[r2SCAN meta-GGA] Eu2MgB2O6 (C2/m): valence band edge splitting ΔEv between spin channels = 4.40 eV, absolute difference between majority- and minority-spin CBM energies = 0.68 eV
[r2SCAN meta-GGA] W2NbZrGe2 (P4mm): density of states within about 0.2 eV of the Fermi energy = 0.616 states/eV per atom, ħω_p (directional average) = 4.330 eV, unscreened plasma energy in the basal plane = 4.810 eV, Drude plasma energy ħω_p along the c axis = 3.159 eV, ρ × λ (directional average) = 12.62 10⁻¹⁶ Ω m², resistivity–mean free path product in the basal plane = 10.56 10⁻¹⁶ Ω m²
[r2SCAN meta-GGA] Fe2YLaSi2 (P4mm): principal EFG component Vzz at the La site = -1.13 ×10²¹ V/m², (Vxx − Vyy)/Vzz at the La site = 0.28, abs(CQ) for La = 5.65 MHz, highest-frequency La NQR line = 1.20 MHz, principal EFG component Vzz at the Y site = 3.41 ×10²¹ V/m², (Vxx − Vyy)/Vzz at the Y site = 0.18
[r2SCAN meta-GGA] (10-1) alpha-phosphorus(V) nitride surface (C2/c), top layer PN2, then P and, on the other side, top layer P, then N: γ_avg = 1.52 J/m2, tensile surface stress averaged over both faces and all in-plane directions = 0.5 N/m
[r2SCAN meta-GGA] MgGa2SiN4 (I-42m): n(Ga 4s) per atom summed over filled states = 0.8, DOS-weighted average of E − E_VBM over occupied Ga 4s states = -7.36 eV, n(Ga 4p) per atom summed over filled states = 1.0, DOS-weighted average of E − E_VBM over occupied Ga 4p states = -3.15 eV, n(Si 3p) per atom summed over filled states = 1.1, DOS-weighted average of E − E_VBM over occupied Si 3p states = -3.90 eV
[r2SCAN+rVV10] PbCs6S4 (P63mc): n(Cs 5p) per atom summed over filled states = 5.9, DOS-weighted average of E − E_VBM over occupied Cs 5p states = -9.07 eV, n(Pb 6s) per atom summed over filled states = 1.9, DOS-weighted average of E − E_VBM over occupied Pb 6s states = -7.03 eV, n(Pb 6p) per atom summed over filled states = 1.8, n(S 3p) per atom summed over filled states = 5.2
[MACE-MPA-0 (machine-learned potential)] Lu4Sr3O9 (R3), Zr substituting for Lu (Zr_Lu) (site 3 of 4), 1 in every 8 substituted: energy of substitution = 0.17 eV
[r2SCAN+rVV10] C10H9ClN2O6 (P-1): formation enthalpy = -0.23 eV atom⁻¹
[DFT (PBEsol)] BaSbH (P1), +1.5% biaxial strain parallel to (010): length of lattice vector a = 5.445 Å, lattice parameter b = 5.416 Å, lattice parameter c = 6.638 Å, theoretical density = 5.102 g/cc, mean nearest-neighbour (NN) spacing = 2.142 Å, minimum first-shell distance around Sb = 2.674 Å
[r2SCAN meta-GGA] NiCuSn (I4mm), at 8 GPa: average volume per atom = 13.6 Å³/atom
[SevenNet-0 (machine-learned potential)] Hg4Be2TeSe5 (Cm): average volume per atom = 26.4 Å³/atom
[r2SCAN meta-GGA] La3N2Cl (P63/mmc): color coordinate L* = 46, color coordinate a* = 37, b* coordinate in CIELAB colour space = 3, C* = 37
[r2SCAN meta-GGA] In7Ni3 (Im-3m): bulk modulus K = 88 GPa
[r2SCAN+rVV10] SrZrO3(001) (Pnma) (distorted by relaxation)/Nb(110) (Im-3m) interface (remark: carriers leaked into the film; an idealized interface; this method failed its lab check): inverse areal capacitance of the interface with ions held fixed = -4.4 m²/F, excess equivalent oxide thickness Δteq at fixed ionic positions = -1.5 Å
[revTPSS] Fe5Mn (F-43m): formation enthalpy = 0.15 eV atom⁻¹
[r2SCAN meta-GGA] AlZr4C2Se (P-6m2): ε2 at 0.5 eV excluding the intraband (Drude) term = 42, ε2 at 0.75 eV excluding the intraband (Drude) term = 34, ε2 at 1 eV excluding the intraband (Drude) term = 28, ε2 at 1.25 eV excluding the intraband (Drude) term = 22, ε2 at 1.5 eV excluding the intraband (Drude) term = 22, ε2 at 2 eV excluding the intraband (Drude) term = 14
[r2SCAN+U] CuNiRhF6 (P42nm): VB effective density of states at 300 K = 8.9e+20 per cm³, splitting between the top valence band and the next same-spin band = 0.00 eV, depth of the opposite-spin valence-band top below the VBM = 0.66 eV
[r2SCAN meta-GGA] Nb6CoGa2 (P-62m): abs(CQ) for Ga = 22.6 MHz, highest-frequency Ga NQR line = 11.3 MHz
[r2SCAN+rVV10] PuSe2Br2 (P-1): hole effective mass mh* at 12° from the (100) normal = 35 m0
[r2SCAN meta-GGA] Ag5Pd2 (C2/m): 46 component of the elastic stiffness tensor in Voigt notation = 0.0 GPa
[HSE06 hybrid DFT] Rb2ZnH4 (Pnma), interstitial Zn: (2+/+) CTL above the VBM = 2.40 eV, (2+/+) CTL below the CBM = 2.79 eV, (+/0) CTL above the VBM = 2.48 eV, (+/0) CTL below the CBM = 2.71 eV, (0/−) CTL above the VBM = 4.68 eV, (0/−) CTL below the CBM = 0.51 eV
[r2SCAN meta-GGA] marcasite ferrous disulfide, neutral S vacancy (V_S), sulfur-rich environment: formation energy before geometry optimization = 3.57 eV, variation of the total magnetic moment = 0.0 Bohr magnetons
[r2SCAN meta-GGA] Sc3Y5As8 (R-3m), neutral Sc antisite on the Y site (Sc_Y) (site 2 of 3), 32 atoms per supercell, pure elements as reference: formation enthalpy = 0.41 eV
[r2SCAN+rVV10] NbP(001) (I41md)/Li(100) (Im-3m) interface: shortest distance across the interface = 2.47 Å
[r2SCAN meta-GGA] Ag2Ba4N (I4/mmm): width of the energy range where the principal components of Re ε differ in sign = 0.07 eV, mean interband ε″ (800–2500 nm) = 16
[r2SCAN+rVV10] a-La21.8Hf11.5Zr1.8Te1.8O63 (remark: a learned potential made the glass): mass per unit volume = 7.03 g/cc
[r2SCAN meta-GGA] NASICON LTP: frequency of the highest polar LO mode = 1254 1/cm
[PBE0] NiCu2SiO4 (P2/m), +0.8% axial strain in the [001] direction: net magnetic moment μ = 0.25 μB/atom
[r2SCAN meta-GGA] magnesium metaniobate (MgNb2O6) (P21/c), at a temperature of 600 K: phonon thermal conductivity along the a axis = 3.3 W/(m·K), lattice thermal conductivity κl in the b direction = 2.4 W/(m·K), LTC along the c-axis = 2.9 W/(m·K)
[HSE06 hybrid DFT] monoclinic hafnium(IV) oxide (P21/c), W-H pair (W_Hf–H_i): (3+/2+) CTL above the VBM = 2.61 eV, (3+/2+) CTL below the CBM = 3.08 eV, (2+/+) CTL above the VBM = 3.25 eV, (2+/+) CTL below the CBM = 2.43 eV, (+/0) CTL above the VBM = 3.44 eV, (+/0) CTL below the CBM = 2.24 eV
[rVV10] LBO (LBO): calculated direct band gap = 6.18 eV [expt.: band gap 7.78 eV (298 K, direct)]
[BEEF-vdW] CeRbS2 (R-3m): lowest q = 0 optical phonon frequency ν_opt (minus sign if imaginary) = 65.91 1/cm